Computed values

- Ag3NbS4 (P-43m), Ho on Ag's site: r²SCAN+rVV10 with HSE06 band edges number of unpaired spins in the +2 charge state (4f electrons not counted) 0.00, number of unpaired spins in the +1 charge state (4f electrons not counted) 1, number of unpaired spins in the 0 charge state (4f electrons not counted) 2